First-principles data

* NaYF4 (P4/mmm, #123): HSE06 calculated least direct gap 9.46 eV
* BaWO4 (P4/nbm): HSE06 calculated least direct gap 5.65 eV, density 6.28 g/cm³; vs lab value: BaWO4 (tetragonal, I41/a): density = 6.4 g/cm³
* Cu2MgZrO4 (P2/m): r²SCANh calculated least direct gap 2.89 eV, density 5.06 g/cm³
* BaLuCuTe3 (Cmcm): HSE06 calculated least direct gap 1.49 eV
* Yb2MgF6 (P21/c, #14): HSE06 calculated least direct gap 2.31 eV
* Li2GeBr4 (P4/mmm, #123): HSE06 calculated least direct gap 0.55 eV
* Rb4(NO2)I3 (C2, #5): r2SCAN calculated least direct gap 3.23 eV
* Cs2AgBi (Cmme, #67): HSEsol calculated least direct gap 1.35 eV, density 5.52 g/cm³, energy above competing phases 52 meV/atom
* Cs4SnTe2Se (Cm, #8): HSE06 calculated least direct gap 2.64 eV
* Pt3V2Se8 (Pbam, #55): HSE06 calculated least direct gap 0.86 eV
* PN2H (R3, #146): HSE06 calculated least direct gap 6.94 eV
* AgAlI4 (I-4, #82): HSE06 calculated least direct gap 4.11 eV